{"formula": "Ca₁₂SrZn₆", "sg": "Im-3", "xc": "DFT-r2SCAN", "nearest neighbours (Zn–Zn) [Å]": 2.45, "nearest neighbours (Ca–Zn) [Å]": 2.99, "nearest neighbours (Sr–Ca) [Å]": 3.92}
{"formula": "HfO₄V", "sg": "P2/c", "xc": "DFT-r2SCAN", "remark": "the magnetic order is undecided", "net moment [μB per atom]": 0.0}
{"formula": "CoF₆Y", "sg": "R-3", "xc": "DFT-PBEsol", "net moment [μB per atom]": 0.5}
{"formula": "Lu₂MnS₄", "sg": "Fd-3m", "xc": "DFT-HSE06", "calculated least direct gap [eV]": 2.65}
{"formula": "calcium hydrogen difluoride", "sg": "Fddd", "case": "holes", "xc": "r2SCAN + spin-orbit coupling", "remark": "The holes are so heavy that they may hop rather than move in bands, which the calculation assumes", "highest power factor over relaxation time (300 K) [×10¹⁰ W/(m K² s)]": 11, "highest power factor over relaxation time (600 K) [×10¹⁰ W/(m K² s)]": 20, "highest power factor over relaxation time (900 K) [×10¹⁰ W/(m K² s)]": 22}
{"formula": "CaPt₄Sb₄Sr", "sg": "P4mm", "case": "+1.5% biaxial strain in the (001) plane", "xc": "WC", "remark": "doubtful", "density of states within about 0.2 eV of the Fermi level [states/eV per atom]": 0.504}
{"formula": "LaMgPt₂Zn₂", "sg": "P-3m1", "xc": "DFT-r2SCAN", "states at Fermi level with spin-orbit coupling [per eV per atom]": 0.31, "cohesive energy with spin-orbit coupling [eV/atom]": 3.97}
{"formula": "BiCdIrO₆", "sg": "P-31c", "xc": "DFT-r2SCAN", "distance to the next valence band of its spin [eV]": 0.03}
{"formula": "LiEr2(SO4)2F3", "sg": "Pbcn", "xc": "DFT-HSE06", "remark": "4f levels left out", "calculated least direct gap [eV]": 8.22}
{"formula": "Al₃B₃N₃P₂Sb", "sg": "P31m", "case": "+0.75% biaxial strain in the (0001) plane", "xc": "DFT-HSE06", "strain normal to the (0001) plane [%]": -0.200}
{"formula": "Bi₂IO₄Sm", "sg": "P4/mmm", "xc": "DFT-r2SCAN", "highest phonon frequency [cm-1]": 548, "mean phonon frequency [cm-1]": 241, "Debye temperature of the mean phonon frequency [K]": 461, "widest phonon gap [cm-1]": 9, "zero point energy [meV/atom]": 44.7, "isochoric specific heat at 298 K [J/(g K)]": 0.228}
{"formula": "BaO₄Ru", "sg": "P2₁/c", "case": "neutral vacancy on the O sublattice (VO), site 4e at 0.4 0.23 0.13, O-rich", "xc": "DFT-r2SCAN", "defect formation energy [eV]": 2.2}
{"formula": "amorphous ZrLaOxNy (Zr:La = 79:21, O:N = 89:11)", "xc": "r2SCAN+rVV10", "remark": "a learned potential made the glass", "mean Born charge (La) [e]": 4.36, "mean Born charge (N) [e]": -3.26, "mean Born charge (O) [e]": -2.66, "mean Born charge (Zr) [e]": 5.04}
{"formula": "AgBS2", "sg": "P21", "xc": "r2SCAN shifted to the HSE06 gap", "calculated onset above band gap [eV]": 0.10, "onset of direct absorption at 10 per μm [eV]": 3.24, "direct absorption at 589 nm [per μm]": 0.00, "efficiency of an ideal solar cell 0.5 μm thick by direct absorption [%]": 8.3}
{"formula": "(1 0 1)-oriented Au₃Ca₂Sr surface", "sg": "P4/mmm", "case": "3.4 Å film", "xc": "DFT-r2SCAN", "work function [eV]": 3.1}
{"formula": "Ni₄Zr₃", "sg": "R-3", "xc": "DFT-r2SCAN", "energy of formation [eV per atom]": -0.4}
{"formula": "CoNa₃O₃", "sg": "P-1", "case": "at 300 K", "xc": "r2SCAN+U", "frequency below which heat is carried in 100 nm grains (50%) [cm-1]": 74, "frequency below which heat is carried in 100 nm grains (90%) [cm-1]": 223}
{"formula": "tetrafluorogermane", "sg": "I-43m", "case": "at 2 GPa", "xc": "mBJ", "median energy of the optical transitions [eV]": 17.65}
{"formula": "Pa(HPO3)2", "sg": "P-3m1", "xc": "r2SCAN+rVV10", "net moment [μB per atom]": 0.1}
{"formula": "hexagonal barium difluoride", "xc": "DFT-r2SCAN", "gap slope with pressure [meV/GPa]": -37.3, "calculated gap slope with log volume [eV]": 2.17, "calculated least direct gap slope with log volume [eV]": 2.19, "hydrostatic bulk modulus [GPa]": 58.2, "expt.": "bulk modulus 67 GPa (Ni2In type)"}
{"formula": "trisodium arsenide", "sg": "P6₃/mmc", "case": "Li replacing Na (LiNa), site 2b at 0 0 0.25, in the growth that favours it most", "xc": "r2SCAN with HSE06 band edges", "formation energy with Fermi level in mid gap [eV]": 0.13}
{"formula": "SrLaFeVO6", "sg": "P1", "xc": "r2SCAN+U shifted to the HSE06 gap", "refractive index at long wavelengths": 2.25, "electronic permittivity": 5.07, "refractive index at 589 nm": 2.35, "birefringence at long wavelengths": 0.070, "birefringence at 589 nm": 0.071, "onset of direct absorption at 1 per μm [eV]": 2.84}
{"formula": "Al₅Mo", "sg": "P6₃22", "case": "Bi replacing Mo (BiMo), 1 in 8", "xc": "mBEEF", "density of states within about 0.4 eV of the Fermi level [states/eV per atom]": 0.304}
{"formula": "ε1-tricopper germanide", "case": "dilute P solute", "xc": "DFT-r2SCAN", "remark": "it replaces Ge", "heat of solution at saturation [eV]": 0.47, "change of volume [Å³ per solute atom]": -1.9}
{"formula": "RbLiHgF6", "sg": "P312", "xc": "vdW-DF-C09", "lowest optical phonon at the zone centre (negative if imaginary) [cm⁻¹]": 46.11}
{"formula": "AuClO₃Se", "sg": "P-1", "case": "interstitial Li (Liᵢ), in equilibrium with the phases into which the crystal would decompose", "xc": "r2SCAN+rVV10 with HSE06 band edges", "remark": "further charges may be stable", "formation energy with Fermi level at valence band top (charge +1) [eV]": -0.94}
{"formula": "Al₄Pt₃TiY₂", "sg": "P-4m2", "xc": "DFT-r2SCAN", "volume [Å³ per atom]": 19}
{"formula": "Cl₇Mo₃S", "sg": "Cm", "xc": "DFT-HSE06", "sizes of the largest moments within atomic spheres (Mo) [μB]": 2.06}
{"formula": "6H-cadmium diiodide", "sg": "P-3m1", "xc": "r2SCAN+rVV10", "bulk modulus [GPa]": 19, "expt.": "CdI2 (phase not stated): bulk modulus 17.4 GPa"}
{"formula": "Mg₂Tb", "sg": "P6₃/mmc", "xc": "DFT-r2SCAN", "states at the Fermi level [per eV per atom]": 0.97}
{"formula": "Br₁₂Ce₇Fe", "sg": "R-3", "xc": "r2SCAN+rVV10", "largest spin moment within a sphere [μB]": 1.43}
{"formula": "Ag₃Zn", "sg": "Pmmn", "xc": "DFT-r2SCAN", "mean Bader charge (Ag) [e]": -0.11, "mean Bader charge (Zn) [e]": 0.33}